Computed values

AlBaInTe₄ [P4/nbm] by r2SCAN+rVV10 shifted to the HSE06 gap -> computed absorption onset relative to the band gap 0.37 eV, direct-transition absorption onset at α = 10 × 10⁴ cm⁻¹ 2.66 eV, absorption coefficient at 589 nm from direct transitions 1.2 per μm, theoretical maximum power conversion efficiency of a 0.5 μm thick solar cell from direct absorption 17.5 %
NbPd₂Rh [I4/mmm] by DFT (r2SCAN) -> intraband plasma frequency 3.47 eV, Fermi-surface rms average of vF 4.08 ×10⁵ m/s, ρλ 20.1 ×10⁻¹⁶ Ω m², minimum plasma frequency 3.39 eV, largest principal value of ωp 3.61 eV, resistivity–mean free path product along the best axis 17.8 ×10⁻¹⁶ Ω m²
ZnNi9O10 [P-1], (10-1) surface, ending in 2 O (out of Ni2O2) over 2 Ni (out of Ni2O2), Ni2O2 and ZnNiO2 by r2SCAN+U -> local magnetic moment of the topmost Ni atoms 1.52 μB
potassium hexafluoronickelate(IV) [Fm3̄m] by r2SCAN+U -> energy above the ground-state hull 0.0 meV atom⁻¹, mass density 3.21 g/cm³